Computed values

| Formula | Symmetry | Case | Method | Computed E_gap [eV] | experimental value |
|---|---|---|---|---|---|
| TlTeS | P1 | +0.75% biaxial strain in the (001) plane | MS1 | 1.2 | - |
| Au9MnHf2 | P4/mmm | - | PBEsol+DMFT | 0.0 | - |
| Mn3LaSr2O9 | C2/c | - | hybrid DFT (HSE06) | 0.6 | - |
| C13H10BrN3 | P21 | - | hybrid DFT (HSE06) | 3.2 | - |
| ordered Cs0.4Li0.6Br | C2/m | - | r²SCAN+rVV10 | 5.1 | - |
| BeWO4 (beryllium tungstate) | I41/amd | - | hybrid DFT (HSE06) | 3.6 | - |
| Sn5Pb4Si3 | P3m1 | on the lattice of Sn5Ge4Si3 | r²SCAN+rVV10 | 0.0 | - |
| FeSr2O3Br | P4/nmm | - | hybrid DFT (HSE06) | 3.9 | - |
| CdCuAg2Cl6 | P1 | - | r²SCAN+U | 0.6 | - |
| InGaPAs | P3m1 | +1.6% biaxial strain in the (10-10) plane, other dimensions held | WC | 0.0 | - |
| MgTi3S6 | P-3m1 | - | hybrid DFT (HSE06) | 0.7 | - |
| Mg2MoO4 | C2/c | - | evGW0@r²SCAN | 2.2 | - |
| Rb2CaMnI6 | R-3 | - | hybrid DFT (HSE06) | 4.2 | - |
| orthorhombic Pt3Si | - | - | HSEsol | 0.0 | - |
| HgMgLi2I6 | R3 | - | hybrid DFT (HSE06) | 2.7 | - |
| TaAl2C2 | C2/c | - | AM05 | 0.0 | - |
| UBa2Tl3Te6 | C2/m | - | r²SCAN+rVV10 | 0.8 | - |
| RuMoV2 | P4/mmm | - | MS-B86bl | 0.0 | - |
| Sn2FeNb6 | P-62m | - | DFT (r2SCAN) | 0.0 | - |
| CdSbS2Cl | C2/m | - | hybrid DFT (HSE06) | 2.3 | - |
| MnSr6N5 | P63/mcm | - | hybrid DFT (HSE06) | 1.9 | - |
| CuPdTiHf(110) | P4mm | 4.5 Å film | DFT-PBEsol | 0.0 | - |
| Ga3PAsSb | P3m1 | P3m1 order with 25% unlike pairs | r²SCAN-L | 0.0 | - |
| Ca3YV4O12 | Pm | - | hybrid DFT (HSE06) | 0.0 | - |
| NiBi2PbO6 | R3 | - | hybrid DFT (HSE06) | 3.0 | - |
| Sr3As2 (strontium arsenide) | Cmcm | - | DFT (r2SCAN) | 0.8 | - |
| Sc3S2 | R-3m | no spin | DFT (r2SCAN) | 0.0 | - |
| CdAg2GeS4 | Pc | - | hybrid DFT (HSE06) | 2.0 | CdAg2GeS4 (orthorhombic, Pna2_1, Pna21): band gap 2.32 eV |
| CaLaScHfO6 | P21 | - | DFT (r2SCAN) | 4.8 | - |
| CaAu2BiSb | P21/m | - | hybrid DFT (HSE06) | 0.0 | - |
| CsIO4 (caesium periodate) | Pnma | - | hybrid DFT (HSE06) | 4.7 | - |
| C15H13HgNOS2 | Cc | - | r²SCAN+rVV10 | 2.0 | - |